Computed values

When LaCe3B24 (P4/mmm) is calculated with r²SCAN, the smallest boron–boron separation d$_{min}$ is 1.65 Å, the Ce–B nearest-neighbor distance is 3.03 Å and the La–B nearest-neighbor distance is 3.04 Å. When ZnMnTeO$_{6}$ (P$\bar{3}$1c) is calculated with r²SCAN+U, the vibrational free energy at 50 K is 76 meV per atom, the vibrational free energy at 100 K is 74 meV per atom, the vibrational free energy at 200 K is 67 meV per atom, the vibrational free energy at 298 K is 54 meV per atom, the vibrational free energy at 600 K is -22 meV per atom and the vibrational free energy at 1000 K is -177 meV per atom.